With r2SCAN with HSE06 band edges, we obtain for Cl on O's site in titanite-type CaGe2O5 (C2/c) (site 8f at 0.19 0.44 0.93) (remark: further charges may be stable) an ε(1+/1-) − Ev of 3.96 eV and an Ec − ε(1+/1-) of 0.66 eV.
With r2SCAN meta-GGA, we obtain for Ba7ZrB6O18 (No. 148) an electron Fröhlich parameter αe of 6.09 and a ⟨ħω_LO⟩ of 49 meV.
Calculations on Ce2HSe2F (No. 187) with r2SCAN meta-GGA yield a formation enthalpy of -2.44 eV per atom.
Calculations on monoclinic Ta2O5(100)/monoclinic ZnV2O6(001) with r2SCAN+rVV10 with HSE06 band edges yield a valence band step from ZnV2O6 to Ta2O5 of 0.254 eV and a conduction band step from ZnV2O6 to Ta2O5 of 1.36 eV.
Calculations on BePH (No. 12) with r2SCAN+rVV10 yield a formation enthalpy of -0.18 eV per atom.
Calculations on Lu3SCl7 (No. 156) with r2SCAN+rVV10 yield a distance between the nearest lutetium and sulfur atoms of 2.56 Å and a distance between the nearest lutetium and chlorine atoms of 2.59 Å.
With r2SCAN+rVV10, we obtain for C30H18F4 (No. 2) a CBM effective mass of 3.10 m₀.
With r2SCAN+rVV10, we obtain for VNbS4 (No. 6) a G-modulus of 30.2 GPa, an E of 75.0 GPa, a Poisson's ratio of 0.24, a crystal density of 4.01 g/cm3, a K of 36.0 GPa and a universal elastic anisotropy (AU) of 5.1.
Calculations on Ti4MnRh (P4/mmm) with r2SCAN meta-GGA yield a bare intraband plasma frequency ħω_p of 3.58 eV, a minimum principal-axis bare plasma energy ħω_p,min of 1.43 eV, a lowest bulk plasmon energy of 9.78 eV, a total solar absorptance of an opaque surface of 40 %, a VLT (10 nm film) of 19 % and a hyperbolic bandwidth of 0.00 eV.
With r2SCAN meta-GGA, we obtain for Sn3FeV12 (No. 47) a minimum V–V interatomic distance of 2.20 Å, a distance between the nearest vanadium and iron atoms of 2.59 Å and a distance between the nearest vanadium and tin atoms of 2.71 Å.
Calculations on Mn2Pu5S12 (C2/m) with r2SCAN meta-GGA yield a N(EF) including spin-orbit coupling of 0.70 per eV per atom.
Calculations on TaPtTe4 (P2/m) with DFT-LDA yield a DOS near EF (about ±0.2 eV) of 0.645 states/eV per atom.
Calculations on a neutral Co vacancy in Zr4Co4Si7 (I4/mmm) (Co-rich) with r2SCAN meta-GGA yield a ΔEf of 1.91 eV.
With r2SCAN meta-GGA, we obtain for PtNi2ScLa2C4 (No. 8) a formation enthalpy of -0.48 eV per atom.
With r2SCAN meta-GGA, we obtain for Na3EuP2O8 (No. 12) an electron DOS effective mass of 17 m₀, a conduction band effective density of states Nc at room temperature of 1.7e+21 cm⁻³, an energy separation to the next conduction band of the same spin of 3.87 eV, an effective mass of a hole (m*h) of 6.8 m₀, a m*_DOS,h of 8.5 m₀ and an effective DOS Nv (T = 300 K) of 6.3e+20 cm⁻³.
With r2SCAN+rVV10, we obtain for a film of trigonal PtSe2(0001) on λ-LaBO3(100) (remark: this method failed a lab check: work of separation) an interface separation energy of 0.357 J/m^2.